Calculated properties

[r2SCAN+rVV10] BaSiAs2 [I-42d]: C_v(50 K) = 37.2 J/(mol K), C_v(100 K) = 63.2 J/(mol K), C_v(200 K) = 84.8 J/(mol K), C_v(298 K) = 92.0 J/(mol K), C_v(600 K) = 97.6 J/(mol K), C_v(1000 K) = 99.2 J/(mol K)
[r2SCAN+rVV10] La2Ca2Sb2N [I4/mmm]: energy above the convex hull = 0.0 meV atom⁻¹, cohesive energy (E_coh) = 4.74 eV per atom, total DOS at the Fermi energy = 0.47 per eV per atom, bare linear specific-heat coefficient γ_b = 7.77 mJ/(mol K²), calculated density = 5.43 g/cc, formation enthalpy with spin-orbit coupling = -1.412 eV per atom
[r2SCAN meta-GGA] Al4Ga3AgLa2 [P-4m2]: energy above the convex hull = 13 meV atom⁻¹, cohesive energy (E_coh) = 3.88 eV per atom, total DOS at the Fermi energy = 0.23 per eV per atom, bare linear specific-heat coefficient γ_b = 5.4 mJ/(mol K²), calculated density = 5.68 g/cc
[r2SCAN meta-GGA] ordered Ba0.5Sr0.5WO4 [I-4]: mean linear expansion coefficient α at 300 K = 11.91 10⁻⁶/K, mean Gruneisen parameter ⟨γ⟩ (300 K) = 1.193, C_P(T = 300 K) = 116.82 J/(mol K), entropy at 298.15 K = 146.94 J/(mol K)